First-principles data

| crystal | symmetry | system | theory | remark | substitutional energy [eV] |
|---|---|---|---|---|---|
| Zr2V3Al | R-3m | Zn substituting for Al, 1 in 4 | GAM | - | 0.83 |
| 1T-TiTe2 | P-3m1 | Cr substituting for Ti, 1 in 9 | vdW-DF-cx | doubtful: it includes the strain energy of another functional's geometry | 1.88 |
| titanium mononitride | - | Pt(Ti), site fraction 1/27 | r2SCAN+SOC | doubtful: it includes the strain energy of another functional's geometry | 8.04 |
| HfZr2Ru3 | P4/mmm | Nb substituting for Hf, 1 in 4 | r2SCAN | - | 1.33 |